| Compound | Space group | Case | Method | Mean magnitude of ms(Fe) inside atomic spheres [Bohr magnetons] |
|---|---|---|---|---|
| Al3.5Fe0.5C3 | R-3m | random substitutional alloy | r2SCAN | 3.09 |